First-principles data

When Ag6Cd3Sb4Se9S3 [R3] is calculated with r2SCAN, the lattice thermal conductivity in its best direction at 300 K by the Boltzmann equation in r2SCAN is 0.37 W/(m K).
When Cd2ZnSe3 [Imm2] is calculated with r²SCAN+rVV10, the lattice thermal conductivity in its best direction at 300 K by the Boltzmann equation in r2SCAN is 5.53 W/(m K).
We ran r2SCAN on RbSrAsO3 [P213] (temperature: 300) and found that its lattice thermal conductivity in its best direction at 300 K by the Boltzmann equation in r2SCAN is 0.78 W/(m K), its mean lattice thermal conductivity with one isotope of each element at 300 K by the Boltzmann equation in r2SCAN is 0.78 W/(m K), its share of the heat-carrying phonons' scattering that is by four-phonon collisions at 300 K by the Boltzmann equation in r2SCAN is 14.9 %, its free path beyond which half of the heat is carried at 300 K by the Boltzmann equation in r2SCAN is 20.5 nm, its lattice thermal conductivity along a at 300 K by the Boltzmann equation in r2SCAN is 0.78 W/(m K) and its lattice thermal conductivity along b at 300 K by the Boltzmann equation in r2SCAN is 0.78 W/(m K).
When pyrochlore La2Hf2O7 [Fd-3m] (temperature: 300) is calculated with r2SCAN, the lattice thermal conductivity in its best direction at 300 K by the Boltzmann equation in r2SCAN is 2.96 W/(m K), the mean lattice thermal conductivity with one isotope of each element at 300 K by the Boltzmann equation in r2SCAN is 2.96 W/(m K), the share of the heat-carrying phonons' scattering that is by four-phonon collisions at 300 K by the Boltzmann equation in r2SCAN is 15.7 %, the free path beyond which half of the heat is carried at 300 K by the Boltzmann equation in r2SCAN is 24.7 nm, the lattice thermal conductivity along a at 300 K by the Boltzmann equation in r2SCAN is 2.96 W/(m K) and the lattice thermal conductivity along b at 300 K by the Boltzmann equation in r2SCAN is 2.96 W/(m K).